Simulation summary

[r2SCAN meta-GGA] CuAuGa₂O₄ (space group P6̄m2, no. 187), (101̄2) slab, terminated by half a plane of O, with AuO beneath, from the bulk band edges: surface EA = 5.15 eV
[r²SCAN+rVV10] C₁₄H₁₇NO₃ (space group Cc, no. 9): 2p-projected electron count per C site in the occupied bands = 2.8, VBM-referenced center of mass of the occupied C 2p partial DOS = -5.17 eV, 1s-projected electron count per H site in the occupied bands = 0.7, VBM-referenced center of mass of the occupied H 1s partial DOS = -5.78 eV, 2p-projected electron count per O site in the occupied bands = 4.7, VBM-referenced center of mass of the occupied O 2p partial DOS = -3.97 eV
[r²SCAN + spin-orbit coupling] Li₂O (space group P4₂/mnm, no. 136), n-type conduction: Seebeck coefficient (1e+18 cm⁻³ doping, 300 K) = -488 uV/K, Seebeck coefficient (1e+19 cm⁻³ doping, 300 K) = -293 uV/K, Seebeck coefficient (1e+20 cm⁻³ doping, 300 K) = -121 uV/K, Seebeck coefficient (1e+21 cm⁻³ doping, 300 K) = -30 uV/K
[r2SCAN meta-GGA] Tb₂Fe₁₇N₃ (space group R3̄m, no. 166): V_zz(N) = -1.84 ×10²¹ V/m², η of the EFG at N = 0.07, absolute value of eQV_zz/h at the nitrogen nucleus = 0.911 MHz, position of the highest-frequency peak in the nitrogen NQR spectrum = 0.699 MHz
[r2SCAN meta-GGA] Tl₂Zr₃OF₁₂ (space group R3̄m, no. 166), (011̄2) slab, Tl₂F₂-terminated, with 2 F, Zr, F, TlF₂ and F beneath, from the bulk band edges: surface EA = 2.04 eV
[PBEsol+D3] NaBrF2 (space group R-3m), at 5 GPa: electron effective mass m* = 0.77 m_e
[r2SCAN meta-GGA] Ag₃IrF₆ (space group P2₁/c, no. 14): elastic constant C44 = 5.3 GPa, elastic constant C55 = 8.4 GPa, elastic constant C66 = 8.1 GPa, elastic constant C15 = 3.9 GPa, elastic constant C25 = -0.1 GPa, elastic constant C35 = 6.8 GPa
[r²SCAN+rVV10 with HSE06 band edges] Bi₄SnS₇ (space group P3̄m1, no. 164), vacancy on the bismuth sublattice (VBi), 2d site at (1/3, 2/3, 0.16) (remark: further charges may be stable): no. of unpaired electrons for defect charge +2 = 1, no. of unpaired electrons for defect charge +1 = 0.00, no. of unpaired electrons for defect charge -3 = 0.00
[r2SCAN meta-GGA] PaPuGe₂O₈ (space group I4̄m2, no. 119): Pa spin moment magnitude (with SOC) = 0.15 μB, Pu spin moment magnitude (with SOC) = 4.10 μB, total spin magnetic moment with spin-orbit coupling = 4.81 μB per formula unit
[r2SCAN meta-GGA] MnCoGa2 (space group P4/mmm): ε_2 at 3 eV excluding the intraband (Drude) term = 13, ε_2 at 5 eV excluding the intraband (Drude) term = 10
[TM] KZrTe₂ (space group R3m, no. 160): formation energy = -1.03 eV atom⁻¹
[r2SCAN meta-GGA] MgPt2Zn2Ga2 (space group R-3m): 4p-projected electron count per Ga site in the occupied bands = 2.8, occupied Ga 4p band centre relative to E_F = -3.78 eV